r2SCAN+rVV10 gives a film of Ir(111) on MgWO4(010) (wolframite structure) (remark: this method failed a lab check: a work of adhesion's change between two substrates) an interfacial cleavage energy of 0.870 J m⁻², an adhesion work (no more than twice the surface energy of the metal) of 0.871 J m⁻² and an equilibrium wetting angle θ_eq of 134 degrees.
r2SCAN+rVV10 predicts that rhombohedral CaGa2As2(11-20) on top of tetragonal AlInAs2(100) [zincblende (110)] has a work of separation (WoS) of 0.98 J m⁻², a shortest nearest-neighbour distance across the interface of 2.44 angstrom and an interfacial dipole shift of -0.76 eV.
r2SCAN+rVV10 predicts that hexagonal Zr(0001) on top of monoclinic NbSb2(10-1) has a work of separation (WoS) of 2.63 J m⁻², a shortest nearest-neighbour distance across the interface of 2.67 angstrom and a contact potential difference Φ(Zr) − Φ(NbSb2) of -0.44 eV.
r2SCAN+rVV10 gives P4/nmm TaMoN(001) on Fm-3m CaS(100) (remark: this method failed a lab check: work of separation) a work of separation (WoS) of 0.662 J m⁻².
r2SCAN+rVV10 predicts that face-centered cubic Ag(110) on top of orthorhombic Al2TiO5(010) (remark: this method failed a lab check: work of separation) has a work of separation (WoS) of 0.73 J m⁻².
r2SCAN+rVV10 gives fluorite ThO2(110) on top of cubic CdTe(110) a work of separation (WoS) of 0.413 J m⁻², a shortest nearest-neighbour distance across the interface of 2.15 angstrom and an interfacial dipole shift of -1.12 eV.
r2SCAN+rVV10 gives monoclinic NbAs2(001) on top of orthorhombic Ru2Si(001) a work of separation (WoS) of 3.73 J m⁻², a shortest nearest-neighbour distance across the interface of 2.40 angstrom and a contact potential difference Φ(NbAs2) − Φ(Ru2Si) of -0.65 eV.
r2SCAN+rVV10 gives cubic FeRh(110) on top of cubic TmAu(110) a work of separation (WoS) of 3.28 J m⁻², a shortest nearest-neighbour distance across the interface of 2.69 angstrom and a contact potential difference Φ(FeRh) − Φ(TmAu) of 1.17 eV.
r2SCAN+rVV10 gives tetragonal Ti5Si4(001) on top of tetragonal TeO2(101) (remark: this method failed a lab check: work of separation) a work of separation (WoS) of 3.57 J m⁻².
r2SCAN+rVV10 predicts that face-centered cubic Ag(110) on top of tetragonal Ga2AsP(100) [zincblende (110)] (remark: this method failed a lab check: work of separation) has a work of separation (WoS) of 1.31 J m⁻².
r2SCAN+rVV10 gives hexagonal NbN(10-12) on top of B2 ErMg(100) a work of separation (WoS) of 4.06 J m⁻², a shortest nearest-neighbour distance across the interface of 2.18 angstrom and a contact potential difference Φ(NbN) − Φ(ErMg) of 0.95 eV.
r2SCAN+rVV10 gives hexagonal CuScO2(10-10) on top of trigonal HfS2(0001) a work of separation (WoS) of 0.33 J m⁻², a shortest nearest-neighbour distance across the interface of 2.92 angstrom and an interfacial dipole shift of -0.13 eV.
r2SCAN+rVV10 gives hexagonal V2AlC(0001) on top of NaTl-type LiGa(111) a work of separation (WoS) of 2.38 J m⁻², a shortest nearest-neighbour distance across the interface of 2.46 angstrom and a contact potential difference Φ(V2AlC) − Φ(LiGa) of 1.75 eV.
r2SCAN+rVV10 gives I4/mmm MoSi2(101) on I-43d Bi4Si3O12(110), fit 2 (remark: this method failed a lab check: work of separation) a work of separation (WoS) of 1.31 J m⁻².
r2SCAN+rVV10 predicts that cubic LaTe(100) on top of orthorhombic MgSiN2(010) (remark: this method failed a lab check: work of separation) has a work of separation (WoS) of 1.04 J m⁻².
r2SCAN+rVV10 predicts that cubic Si(111) on top of orthorhombic Cd2GeAs4(100) has a work of separation (WoS) of 1.77 J m⁻², a shortest nearest-neighbour distance across the interface of 2.37 angstrom and an interfacial dipole shift of -0.0185 eV.
r2SCAN+rVV10 gives orthorhombic MoO3(100) on top of cubic Mg3NF3(100) a work of separation (WoS) of 0.59 J m⁻², a shortest nearest-neighbour distance across the interface of 2.14 angstrom and an interfacial dipole shift of 1.90 eV.
r2SCAN+rVV10 gives P63/mmc La(0001) on Pmc21 ScAlN2(010) [wurtzite (10-10)] (remark: this method failed a lab check: work of separation) a work of separation (WoS) of 1.94 J m⁻².
r2SCAN+rVV10 gives hexagonal BN(0001) on top of hexagonal MoSe2(0001) a work of separation (WoS) of 0.352 J m⁻², a shortest nearest-neighbour distance across the interface of 3.47 angstrom and an interfacial dipole shift of -0.220 eV.
r2SCAN+rVV10 gives trigonal BaMg2Bi2(10-11) on top of orthorhombic ScAlN2(100) [wurtzite (11-20)] a work of separation (WoS) of 1.03 J m⁻², a shortest nearest-neighbour distance across the interface of 2.05 angstrom and an interfacial dipole shift of 0.693 eV.
r2SCAN+rVV10 gives hexagonal WSe2(0001) on top of orthorhombic ScAlN2(100) [wurtzite (11-20)] a work of separation (WoS) of 0.510 J m⁻², a shortest nearest-neighbour distance across the interface of 2.95 angstrom and an interfacial dipole shift of 0.571 eV.
r2SCAN+rVV10 predicts that monoclinic Cu2SnS3(010) on top of cubic PbS(110) has a work of separation (WoS) of 0.66 J m⁻², a shortest nearest-neighbour distance across the interface of 2.43 angstrom and an interfacial dipole shift of 0.58 eV.
r2SCAN+rVV10 predicts that cubic Bi2Sn2O7(110) on top of tetragonal MgH2(100) has a work of separation (WoS) of 1.51 J m⁻² and a shortest nearest-neighbour distance across the interface of 1.75 angstrom.
r2SCAN+rVV10 predicts that TiSi2(021) [Cmcm] on top of cubic GaP(110) (remark: this method failed a lab check: work of separation) has a work of separation (WoS) of 1.35 J m⁻².
r2SCAN+rVV10 predicts that fcc Pt(100) on top of hexagonal Ru2B3(10-12) has a work of separation (WoS) of 5.08 J m⁻², a shortest nearest-neighbour distance across the interface of 2.03 angstrom and a contact potential difference Φ(Pt) − Φ(Ru2B3) of 0.560 eV.
r2SCAN+rVV10 predicts that orthorhombic LaOS(201) on top of cubic GaAs(100), fit 2 has a work of separation (WoS) of 0.955 J m⁻², a shortest nearest-neighbour distance across the interface of 1.87 angstrom and an interfacial dipole shift of -1.28 eV.
r2SCAN+rVV10 gives I-42d CuInSe2(110) on F-43m LiZnP(110) a work of separation (WoS) of 1.30 J m⁻², a shortest nearest-neighbour distance across the interface of 2.27 angstrom and an interfacial dipole shift of 0.785 eV.
r2SCAN+rVV10 predicts that cubic ZrOS(110) on top of double perovskite Ca3WO6(10-1) has a work of separation (WoS) of 1.98 J m⁻², a shortest nearest-neighbour distance across the interface of 2.06 angstrom and an interfacial dipole shift of 1.48 eV.
r2SCAN+rVV10 gives Pm-3m PrMg(110) on I-42d AgAlTe2(101) (remark: this method failed a lab check: work of separation) a work of separation (WoS) of 1.50 J m⁻².
r2SCAN+rVV10 gives a film of Au(001) on RuSi(110) (caesium chloride structure) an interfacial cleavage energy of 2.63 J m⁻², an adhesion work (no more than twice the surface energy of the metal) of 2.63 J m⁻² and a film–substrate separation of 2.14 angstrom.
r2SCAN+rVV10 predicts that a film of Co(0001) on Li3PO4(010) (lithiophosphate structure) (remark: this method failed a lab check: a work of adhesion's change between two substrates) has an interfacial cleavage energy of 0.70 J m⁻², an adhesion work (no more than twice the surface energy of the metal) of 0.70 J m⁻² and an equilibrium wetting angle θ_eq of 137 degrees.
r2SCAN+rVV10 predicts that hexagonal Cd(0001) on top of tetragonal ZrO2(001) (remark: this method failed a lab check: work of separation) has a work of separation (WoS) of 0.49 J m⁻².